First-principles data

With DFT (r2SCAN), we obtain for Cs$_2$F$_6$GaRb [Fm$\bar{3}$m] a mean Bader basin volume (Cs) of 34.8 Å³, a mean Bader basin volume (Rb) of 23.2 Å³, a mean Bader basin volume (Ga) of 6.5 Å³ and a mean Bader basin volume (F) of 15.4 Å³.
Calculations on MoNb [P4/nmm] with DFT (r2SCAN) yield a mean Bader basin volume (Nb) of 15.8 Å³ and a mean Bader basin volume (Mo) of 17.6 Å³.
With DFT (r2SCAN), we obtain for CaO$_6$Sn$_2$Sr [Pmc2$_1$] a mean Bader basin volume (Sr) of 15.6 Å³, a mean Bader basin volume (Ca) of 11.9 Å³, a mean Bader basin volume (Sn) of 9.7 Å³ and a mean Bader basin volume (O) of 13.6 Å³.
With DFT (r2SCAN), we obtain for Y4GaSi3 [Pmm2] a mean Bader basin volume (Y) of 17.1 Å³, a mean Bader basin volume (Ga) of 26.6 Å³ and a mean Bader basin volume (Si) of 27.7 Å³.
Calculations on Ge$_4$Ni$_4$Sr$_3$ [Immm] with DFT (r2SCAN) yield a mean Bader basin volume (Sr) of 18.2 Å³, a mean Bader basin volume (Ni) of 17.8 Å³ and a mean Bader basin volume (Ge) of 22.9 Å³.
Calculations on CoGa$_4$LaPd$_2$ [R$\bar{3}$m] with DFT (r2SCAN) yield a mean Bader basin volume (La) of 23.7 Å³, a mean Bader basin volume (Co) of 12.5 Å³, a mean Bader basin volume (Pd) of 20.1 Å³ and a mean Bader basin volume (Ga) of 15.8 Å³.
Calculations on La2YCo2 [C2/c] with DFT (r2SCAN) yield a mean Bader basin volume (La) of 27.6 Å³, a mean Bader basin volume (Y) of 20.5 Å³ and a mean Bader basin volume (Co) of 25.7 Å³.
With DFT (r2SCAN), we obtain for AgAuLaSn [F$\bar{4}$3m] a mean Bader basin volume (La) of 20.9 Å³, a mean Bader basin volume (Ag) of 22.1 Å³, a mean Bader basin volume (Au) of 25.9 Å³ and a mean Bader basin volume (Sn) of 25.1 Å³.
With DFT (r2SCAN), we obtain for BNi$_4$Pr [P6/mmm] a mean Bader basin volume (Pr) of 17.9 Å³, a mean Bader basin volume (Ni) of 12.7 Å³ and a mean Bader basin volume (B) of 7.9 Å³.
With r2SCAN+rVV10, we obtain for Ge$_2$PaRb$_3$Se$_6$ [C2/m] a mean Bader basin volume (Rb) of 28.2 Å³, a mean Bader basin volume (Pa) of 20.4 Å³, a mean Bader basin volume (Ge) of 19.0 Å³ and a mean Bader basin volume (Se) of 35.1 Å³.
With r2SCAN+rVV10, we obtain for Br$_8$Na$_3$Os [C222] a mean Bader basin volume (Na) of 9.3 Å³, a mean Bader basin volume (Os) of 15.0 Å³ and a mean Bader basin volume (Br) of 38.7 Å³.
With DFT (r2SCAN), we obtain for Zr2GaN [R3m] a mean Bader basin volume (Zr) of 14.5 Å³, a mean Bader basin volume (Ga) of 23.3 Å³ and a mean Bader basin volume (N) of 12.2 Å³.